Compound; Symmetry; Case; Theory; Remark; me* [mₑ]
Fe₂O₈PaW; I-4m2; -; r2SCAN+U; -; 3.90
BiO₉Ta₃; P2₁/m; -; DFT-r2SCAN; -; 1.10
B₉MgN; R-3m; -; DFT-r2SCAN; -; 0.45
Ga₂O₅Pb₂; Ima2; -; DFT-PBEsol; -; 0.29
PbZrS3; Pm-3m; -; LDA (VWN); doubtful; 0.25
Al₂BaGa₂O₇; P6₃/m; at 1.5 GPa; DFT-HSE06; -; 0.38
SrHfO3; P4mm; -; DFT-r2SCAN; -; 0.59
Ga7NAs6; I-4m2; -; DFT-HSE06; -; 0.07